- monoclinic In₆Ga₅Sn (C2/m): r²SCAN real part of the dielectric constant at a wavelength of 633 nm -37, imaginary part of the dielectric constant at a wavelength of 633 nm 27
- CaB4O7 (Pmn21): r²SCAN frequency of the most intense Raman mode 645 cm⁻¹, percentage of the total Raman spectral area in the strongest line 11, absolute Raman scattering efficiency of the strongest line 4.7 ×10⁻⁹ per cm per sr, Raman scattering efficiency dS/dΩ summed over all modes 42 ×10⁻⁹ per cm per sr, average high-frequency dielectric constant ε∞ 3.02
- triclinic PdVF₆ (P1̄), T = 600 K: r²SCAN+U κL 2.6 W/m-K, lattice contribution to thermal conductivity in the isotopically pure limit 2.6 W/m-K, κ_lat (grain size 100 nm) 2.2 W/m-K, lattice thermal diffusivity (D_lat) 0.84 mm²/s, isochoric heat capacity Cv 3.05 MJ/(m³ K), anharmonic phonon line width in % of frequency (heat-capacity-weighted average) 7.5
- Co₀.₆₈B₀.₂₂C₀.₁ glass: r²SCAN (remark: a learned potential made the glass) vibrational specific heat (harmonic, T = 100 K) 0.216 J/g·K, vibrational specific heat (harmonic, T = 150 K) 0.320 J/g·K, vibrational specific heat (harmonic, T = 200 K) 0.389 J/g·K, vibrational specific heat (harmonic, T = 250 K) 0.436 J/g·K, vibrational specific heat (harmonic, T = 300 K) 0.468 J/g·K, vibrational specific heat (harmonic, T = 400 K) 0.507 J/g·K
- hexagonal BaCaS₂ (P6₃/mmc): r²SCAN+rVV10 elastic constant C11 85.6 GPa, elastic constant C12 34.7 GPa, elastic constant C13 32.7 GPa, elastic constant C33 105 GPa, elastic constant C44 37.2 GPa
- TiRhPtIn (I-4m2): r²SCAN ΔEf -0.79 eV atom⁻¹
- monoclinic HfIr₂ (C2/m): r²SCAN bare Drude plasma energy 4.54 eV, minimum unscreened plasma energy over polarizations 3.88 eV, first (lowest) plasmon energy 14.78 eV, absorptance averaged over the solar spectrum in the opaque limit 43 %, daylight transmission at 10 nm thickness 19 %, width of the hyperbolic region 0.00 eV
- orthorhombic Zr₅Ge₂As₂ (Cmce): r²SCAN color coordinate L* 72, CIELAB red-green coordinate a* 0.00, CIELAB b* (+ yellow, − blue) 3, chroma (C*ab) 3
- Ca3Si5 (P-62m): r²SCAN ΔEf -0.43 eV atom⁻¹
- tetragonal MoSi₂ (P4/mmm): PBEsol average DOS within approximately ±0.2 eV of the Fermi level 0.623 states/eV per atom, direction-averaged Drude plasma frequency 7.208 eV, basal-plane Drude plasma energy ħω_p 6.919 eV, free-carrier plasma energy in the c direction 7.755 eV, direction-averaged ρλ 7.261 10⁻¹⁶ Ω m², in-plane ρλ product 8.053 10⁻¹⁶ Ω m²
- trigonal KMnPuBr₆ (P3̄1c): r²SCAN+U+rVV10 shortest Mn–Br bond length 2.70 Å, shortest Pu–Br bond length 2.87 Å, shortest K–Br bond length 3.22 Å
- PtCoO₂ (0001) [R3̄m]/NaAlF₄ (010) [Cmcm] interface: r²SCAN+rVV10 with HSE06 band edges (remark: this method failed a lab check: a barrier's change between two metals on one substrate) n-SBH 2.45 eV, p-SBH 6.84 eV
- tetragonal MgTl₂Se₄ (P4̄2m): r²SCAN mass per unit volume 5.968 g/cm3, mean NN distance 2.616 Å, cell parameter a 5.949 Å, unit-cell parameter c 5.889 Å, average nearest-neighbor distance at the 4-coordinate Tl site 2.681 Å
- Ti2Nb2Ru (R-3m): HISS lowest ω_opt(Γ) (< 0 if imaginary) 153.9 cm⁻¹
- BaCoNpO6 (P312): r²SCAN+U V/N 15.2 Å³/atom
- tetragonal La₂Ge₃N₄ (P4̄2₁m): r²SCAN net magnetic moment μ 0.00 μB/atom
- orthorhombic Ni₆AlB₂ (Immm): r²SCAN (remark: metallic, and in good metals electrons carry most of the heat) bulk modulus divided by modulus of rigidity 2.34, longitudinal sound velocity vL 6.74 km s⁻¹, transverse elastic wave velocity vt 3.52 km s⁻¹, mean sound velocity vm 3.94 km s⁻¹, Debye temperature (ΘD) 552 K, minimum lattice contribution to the thermal conductivity 1.7 W/m-K
- tetragonal Ti₂VPt₅ (P4/mmm), u: 4.9, double counting: fixed, bands: r2scan, kelvin: 600: r²SCAN+DMFT at 600 K with U = 4.9 eV and a fixed double counting magnetic-ion character at the poorer band edge in DMFT, set to 0 if gapless or if a wide band determines the gap 0.00 %
- monoclinic Rb₃Dy₂YS₆ (C2/m): r²SCAN+rVV10 shifted to the HSE06 gap (remark: 4f levels left out) absorption threshold for vertical transitions at α = 1 μm⁻¹ 3.89 eV, theoretical onset–gap separation (E_onset − E_gap) 0.68 eV, absorption threshold for vertical transitions at α = 10 μm⁻¹ 3.96 eV, 589 nm absorption coefficient due to k-conserving transitions 0.00 per μm, ideal solar conversion efficiency of a 0.5 micron thick PV cell without phonon-assisted absorption 0.1 %
- orthorhombic TiTa₂B₄ (Immm): r²SCAN total DOS at the Fermi energy calculated with SOC 0.18 per eV per atom, cohesive energy with SOC 7.32 eV atom⁻¹
- hexagonal Ba₃Fe₂IrO₉ (P6₃mc): r²SCAN+U shortest Fe–O bond length 1.91 Å, shortest Ir–O bond length 1.94 Å, shortest Ba–O bond length 2.84 Å
- tetragonal LaPdZnGe₂ (I4̄m2): PBEsol ΔEf -0.76 eV atom⁻¹
- cubic NaNbO₃: HSE06+BSE electron–hole binding energy of the lowest direct excitonic state 0.399 eV, index of refraction n at a wavelength of 589 nm accounting for electron-hole attraction 2.462
- wurtzite AlN (P63mc), Ga on Al's site next to Si on Al's site: HSE06 metastable (0/-) thermodynamic transition level above the valence band edge 5.20 eV, metastable (0/-) thermodynamic transition level below the conduction band edge 0.40 eV
- MnCoTe2 (P-4m2), sheet, 1 layer: rVV10+SOC (remark: doubtful: the cells may be in different spin or electronic states, so their differences needn't come from the stated change) net magnetic moment μ 0.90 μB/atom
- tetragonal InNiSn (P4/nmm): PBEsol ΔEf -0.15 eV atom⁻¹
- trigonal Mg₅Bi₂Te₂ (P3̄m1), (0001) slab: r²SCAN+rVV10 E_surf 0.11 J/m²
- Sc2RhSi (Amm2): r²SCAN elastic constant C11 176 GPa, elastic constant C12 104 GPa, elastic constant C13 88.2 GPa, elastic constant C22 104 GPa, elastic constant C23 72.8 GPa, elastic constant C33 191 GPa
- L12 MnNi3 (Pm-3m), -1% uniaxial strain along [110]: r²SCAN average DOS within approximately ±0.2 eV of the Fermi level 0.480 states/eV per atom, mean Fermi speed 4.670 10⁵ m/s, spin polarization P close to the Fermi level -24.02 %, maximum site-projected spin moment 3.608 μ_B, energy relative to the unstrained structure 1.005 meV atom⁻¹, uniaxial stress (tension positive) -2.926 GPa [experiment: unstrained MnNi3 (Pm-3m): ordered moment 3.2 μB (for Mn, ordered alloy)]
- rhombohedral Ti₃Ta₂Al₂ (R3̄m): r²SCAN EFG Vzz (Ta) -2.79 ×10²¹ V/m², quadrupole asymmetry parameter for tantalum 0.00, abs(CQ) for Ta 214 MHz, highest nuclear quadrupole resonance frequency of tantalum 45.9 MHz, EFG Vzz (Al) 0.54 ×10²¹ V/m², quadrupole asymmetry parameter for aluminum 0.00
- KSn2Br5 (I4/mcm), (101) surface, ending in half a plane of Br over Br and Sn, from the bulk band edges: HSE06 E_vac − E_VBM 6.66 eV
- tetragonal Fe₃Ni (I4/mmm): r²SCAN wavelength of the dip in reflectivity 390 nm, reflectivity at the bottom of the spectral dip 50 %